According to r2SCAN+U, NpLaO4 in No. 166 has a frequency of the highest optical mode at q = 0 neglecting LO–TO splitting of 604 cm⁻¹, a ratio of strongest-line to total infrared intensity (I_max/I_tot) of 58 %, a band strength A of the most intense infrared absorption of 3483 km/mol per formula unit, a ΣI_IR/V (all modes) of 72.55 km/mol per Å³ and a strongest IR peak wavenumber of 296 cm⁻¹. According to r²SCAN, Mo4Sc3LuC8 in No. 164 has a frequency of the highest optical mode at q = 0 neglecting LO–TO splitting of 647 cm⁻¹. At the r²SCAN level, LaIrGe2 in Cmcm shows a frequency of the highest optical mode at q = 0 neglecting LO–TO splitting of 241 cm⁻¹, a minimum optical vibrational frequency of 53 cm⁻¹ and a La vibrational wavenumber (in phase with its own images) of 99.4 cm⁻¹.